{"formula": "La4Ti3O12", "sg": "R-3", "xc": "r²SCAN with spin–orbit coupling", "spin-orbit splitting energy Δ0 of the valence band [eV]": 0.11, "valence-band spin splitting Δv [meV]": 0.00, "k-linear spin-splitting coefficient of the valence band [eV Å]": 0.00, "CB spin splitting [meV]": 0.00, "conduction-band spin-splitting coefficient α [eV Å]": 0.00}
{"formula": "Na3CeY3Se8", "sg": "R-3m", "xc": "r²SCAN with spin–orbit coupling", "spin-orbit splitting energy Δ0 of the valence band [eV]": 0.33, "valence-band spin splitting Δv [meV]": 0.00, "k-linear spin-splitting coefficient of the valence band [eV Å]": 0.00, "CB spin splitting [meV]": 0.00, "conduction-band spin-splitting coefficient α [eV Å]": 0.00}
{"formula": "PtCaF6", "sg": "R-3, No. 148", "xc": "r²SCAN with spin–orbit coupling", "spin-orbit splitting energy Δ0 of the valence band [eV]": 0.69, "valence-band spin splitting Δv [meV]": 0.00, "k-linear spin-splitting coefficient of the valence band [eV Å]": 0.00, "CB spin splitting [meV]": 0.00, "conduction-band spin-splitting coefficient α [eV Å]": 0.00}
{"formula": "antiperovskite Mg3PN", "xc": "r²SCAN with spin–orbit coupling", "spin-orbit splitting energy Δ0 of the valence band [eV]": 0.045, "valence-band spin splitting Δv [meV]": 0.00, "k-linear spin-splitting coefficient of the valence band [eV Å]": 0.00, "CB spin splitting [meV]": 0.00, "conduction-band spin-splitting coefficient α [eV Å]": 0.00}
{"formula": "GeF4", "sg": "I-43m, No. 217", "xc": "r²SCAN with spin–orbit coupling", "spin-orbit splitting energy Δ0 of the valence band [eV]": 0.033, "valence-band spin splitting Δv [meV]": 0.00, "CB spin splitting [meV]": 0.00}
{"formula": "TiZrCaSrO6", "sg": "F-43m, No. 216", "xc": "r²SCAN with spin–orbit coupling", "spin-orbit splitting energy Δ0 of the valence band [eV]": 0.018, "valence-band spin splitting Δv [meV]": 0.00, "conduction-band spin-orbit splitting ΔSO [eV]": 0.040, "CB spin splitting [meV]": 0.00}
{"formula": "AlZnSbTe", "sg": "R3m, No. 160", "xc": "r²SCAN with spin–orbit coupling", "spin-orbit splitting energy Δ0 of the valence band [eV]": 0.69, "valence-band spin splitting Δv [meV]": 0.00, "CB spin splitting [meV]": 0.00, "conduction-band spin-splitting coefficient α [eV Å]": 0.12}
{"formula": "BaNiH6", "sg": "R-3m", "xc": "r²SCAN with spin–orbit coupling", "spin-orbit splitting energy Δ0 of the valence band [eV]": 0.099, "valence-band spin splitting Δv [meV]": 0.00, "k-linear spin-splitting coefficient of the valence band [eV Å]": 0.00, "CB spin splitting [meV]": 0.00, "conduction-band spin-splitting coefficient α [eV Å]": 0.00}
{"formula": "Li2InAlTe4", "sg": "I-4", "xc": "r²SCAN with spin–orbit coupling", "spin-orbit splitting energy Δ0 of the valence band [eV]": 0.83, "valence-band spin splitting Δv [meV]": 0.00, "k-linear spin-splitting coefficient of the valence band [eV Å]": 0.12, "CB spin splitting [meV]": 0.00, "conduction-band spin-splitting coefficient α [eV Å]": 0.13}
{"formula": "CsMgZn3P3", "sg": "Pmm2", "xc": "r²SCAN with spin–orbit coupling", "spin-orbit splitting energy Δ0 of the valence band [eV]": 0.057, "valence-band spin splitting Δv [meV]": 4, "k-linear spin-splitting coefficient of the valence band [eV Å]": 0.22, "CB spin splitting [meV]": 0.00}
{"formula": "PaTl3F8", "sg": "Pm-3m, No. 221", "xc": "r²SCAN with spin–orbit coupling", "spin-orbit splitting energy Δ0 of the valence band [eV]": 0.010, "valence-band spin splitting Δv [meV]": 0.00, "k-linear spin-splitting coefficient of the valence band [eV Å]": 0.00, "CB spin splitting [meV]": 0.00, "conduction-band spin-splitting coefficient α [eV Å]": 0.00}
{"formula": "SnGaBaH", "sg": "P3m1, No. 156", "xc": "r²SCAN with spin–orbit coupling", "spin-orbit splitting energy Δ0 of the valence band [eV]": 0.36, "valence-band spin splitting Δv [meV]": 0.00, "CB spin splitting [meV]": 0.00, "conduction-band spin-splitting coefficient α [eV Å]": 0.22}
{"formula": "BaSrMgAsP", "sg": "Cmc21", "xc": "r²SCAN with spin–orbit coupling", "spin-orbit splitting energy Δ0 of the valence band [eV]": 0.12, "valence-band spin splitting Δv [meV]": 22, "k-linear spin-splitting coefficient of the valence band [eV Å]": 0.36, "CB spin splitting [meV]": 0.00}
{"formula": "CaSrBa2S4", "sg": "P2/m, No. 10", "xc": "r²SCAN with spin–orbit coupling", "spin-orbit splitting energy Δ0 of the valence band [eV]": 0.12, "valence-band spin splitting Δv [meV]": 0.00, "k-linear spin-splitting coefficient of the valence band [eV Å]": 0.00, "CB spin splitting [meV]": 0.00, "conduction-band spin-splitting coefficient α [eV Å]": 0.00}